Computed values

formula & symmetry & theory & K$_0$ [GPa] \\
\hline
silver chromium disulfide (AgCrS$_2$) & No. 166 & r2SCAN & 77 \\
SrGa2Sb2O7 & R32 & r2SCAN & 58 \\
ScZr3Zn8 & P3m1 & r2SCAN & 106 \\
orthorhombic palladium diselenide & - & r²SCAN+rVV10 & 46 \\